DFT results

Within DFT (r2SCAN), MgTe (Fm-3m) is found to have a bulk modulus of 51 GPa.